DD-RSH-CAM run on KNbO3 (P4mm) finished: median of the optical transition energies = 9.067 eV
r²SCAN run on PbLaAgSe3 (P21/m), on the lattice of BaLaAgSe3 finished: median of the optical transition energies = 3.948 eV